First-principles data

When Li2YAlSeS3 (space group Pm) is calculated with PBEsol, the static k value is 21.

We ran r²SCAN+rVV10 on chalcanthite (CuSO4·5H2O) and found that its C45 is -1.0 GPa, its C46 is -4.7 GPa and its C56 is 2.1 GPa.

When O_Sb in Sr3AlSb3 (space group Cmce) (8f position, fractional coordinates 0, 0.21, 0.39, synthesis conditions most favouring the defect) is calculated with r²SCAN+rVV10 with HSE06 band edges, the E_form at the VBM (q = +1) is 1.40 eV and the E_form at the VBM (q = -1) is 2.88 eV.

We ran r²SCAN + spin-orbit coupling on BaZnP2O7 (space group P-1) and found that its spin splitting ΔE_VB is 0.00 meV, its spin-splitting coefficient α_VB is 0.00 eV Å, its conduction-band spin splitting Δ_c is 0.00 meV and its k-linear conduction-band spin-splitting coefficient is 0.00 eV Å.

When Sc4NiAl (space group F-43m) is calculated with r2SCAN, the Sc 3d orbital occupancy per atom is 1.8, the band center ε_3d − E_F of occupied Sc states is -1.33 eV, the Ni 3d orbital occupancy per atom is 8.9, the band center ε_3d − E_F of occupied Ni states is -2.30 eV, the Al 3p orbital occupancy per atom is 2.7 and the band center ε_3p − E_F of occupied Al states is -2.41 eV.

We ran r²SCAN and HSE06 on Cs4Cu3F10 (space group C2) (remark: signs depend on the cell's orientation) and found that its e34 is 0.00 C m⁻² and its e36 is 0.06 C m⁻².

When the cubic LaP (100)/cubic YPtSb (100) interface is calculated with r²SCAN+rVV10 with HSE06 band edges, the valence band offset (LaP relative to YPtSb) is -0.60 eV and the conduction band offset (LaP relative to YPtSb) is -1.17 eV.

When HgVTeO6 (space group C2/c) is calculated with HSE06, the maximum absolute site-projected moment within V spheres is 0.78 μ_B.

When CaHfAu2 (space group P4/mmm) is calculated with r2SCAN, the elastic shear modulus is 34.0 GPa, the elastic modulus (E) is 90.7 GPa, the Poisson's ratio ν is 0.34, the density ρ is 11.8 g/cm^3, the B is 92.0 GPa and the A^U is 0.65.

When AgV2Se4 (space group P3m1) is calculated with r²SCAN+rVV10, the volume is 20 A^3/atom.

We ran r2SCAN on amorphous W50Mo31Si19 alloy (at.%) (remark: a learned potential made the glass; this method failed its lab check) and found that its total thermal conductivity at 300 K is 5.28 W/m·K, its electronic part of the thermal conductivity (κ_el) at 300 K is 4.76 W/m·K and its vibrational contribution to the thermal conductivity at 300 K is 0.52 W/m·K.

We ran r2SCAN on Pt4AuZn10 (space group R-3m) and found that its mean Bader charge on platinum atoms is -1.10 e, its mean Bader charge on gold atoms is -0.92 e and its mean Bader charge on zinc atoms is 0.53 e.

We ran r2SCAN on Pb2MgSnS4 (space group P2/m) and found that its heat of formation is -0.8 eV per atom.

We ran r²SCAN+U on NiO (space group P-3m1) and found that its saturation magnetization is 0.00 T.

When BaSr2BiN (space group P4/mmm) is calculated with r²SCAN+rVV10, the perceptual lightness L* is 64, the CIELAB a* is 0.00, the b* is -1 and the CIE 1976 a,b chroma is 1.

When the tetragonal InGaAs2 (112) [zincblende (110)]/cubic InSb (110) interface is calculated with r²SCAN+rVV10 with HSE06 band edges, the valence band offset (InGaAs2 relative to InSb) is -0.10 eV and the conduction band offset (InGaAs2 relative to InSb) is 0.37 eV.

When free holes in Ag2MgSiS4 (space group I-42m) is calculated with HSE06 + spin-orbit coupling, the peak τ-scaled power factor σS²/τ at 300 K is 11 ×10¹⁰ W/(m K² s), the peak τ-scaled power factor σS²/τ at 600 K is 31 ×10¹⁰ W/(m K² s) and the peak τ-scaled power factor σS²/τ at 900 K is 42 ×10¹⁰ W/(m K² s).

When Ta4SnGeC2 (space group P-6m2) is calculated with r2SCAN, the real part of the dielectric constant at a wavelength of 633 nm is -0.91 and the ε_2 at 633 nm is 19.

We ran r²SCAN+rVV10 on tetragonal Bi2O2Se (103) on a trigonal CaMg2As2 (0001) substrate and found that its separation work is 1.04 J/m², its minimum interfacial distance is 1.96 Å and its dipole-induced potential shift at the interface is 0.312 eV.

We ran r²SCAN+U on MgNiSnO4 (space group Imma) (at 600 K) and found that its cubic anharmonicity of the forces at classical thermal amplitudes as a percentage of the harmonic term is 22, its percent of heat-carrying phonon scattering due to four-phonon processes is 6 and its Wigner coherence term as a percentage of total κ_L is 4.

When Eu3PbN (space group Pm-3m) is calculated with r²SCAN+rVV10, the saturation magnetization is 1.86 T and the degree of spin polarisation at the Fermi energy is 95 %.

We ran r2SCAN on Cd_Zn in Sc4Co3Zn (space group P4/mmm) (1 of 4 replaced) and found that its average DOS within approximately ±0.4 eV of the Fermi level is 0.492 states/eV per atom, its spin polarization near the Fermi level is 19.94 % and its max. atomic spin moment m_s is 1.234 μ_B.

When the InxGa1−xAs (x = 0.1875)–GaAs1−xPx (x = 0.1875) heterointerface, (001) orientation, at the in-plane lattice constant of GaAs is calculated with HSE06 + spin-orbit coupling, the conduction band offset (GaAs0.8125P0.1875 relative to In0.1875Ga0.8125As) is 0.290 eV, the valence band offset (In0.1875Ga0.8125As relative to GaAs0.8125P0.1875) is 0.134 eV, the calculated band gap E_g of In0.1875Ga0.8125As is 1.03 eV and the calculated band gap E_g of GaAs0.8125P0.1875 is 1.46 eV.

We ran PET-OMat-S (machine-learned potential) on B2 AlCo and found that its maximum zone-centre vibrational frequency of the computational cell is 382.9 cm^-1.